compound	space group	theory	remark	result
orthorhombic Gd9ZnGa2	Cmmm, #65	r2SCAN meta-GGA	-	conventional cell volume (Z = 2) 691.3 Å³; volume per atom 28.80 Å³
monoclinic Mg2Ag3Sn	C2/m, #12	PET-MAD-S 1.6 (machine-learned potential)	-	conventional cell volume 225.6 Å³; number of formula units Z 2
orthorhombic Al4BSb5	Imm2, #44	SevenNet-0 (machine-learned potential)	-	conventional cell volume 547.6 Å³; number of formula units Z 2
Zr6AgZn	Pm-3	PET-OMat-S (machine-learned potential)	-	conventional cell volume 169.0 Å³; number of atoms in the cell 8
monoclinic OsRu2Pd4	C2/m, #12	PET-MAD-S 1.6 (machine-learned potential)	-	conventional cell volume 199.7 Å³; number of atoms in the cell 14
cubic MnV2O4	Fd-3m, #227	r2SCAN+rVV10	not the ground state	conventional cell volume (Z = 8) 607.0 Å³
Ca2LaPt2PdPb3	Amm2	DFT (PBEsol)	-	conventional cell volume (Z = 2) 418.6 Å³
rhombohedral Cd4BeSTe4	R3m, #160	DFT (PBEsol)	-	conventional cell volume (hexagonal axes, 30 atoms) 890.9 Å³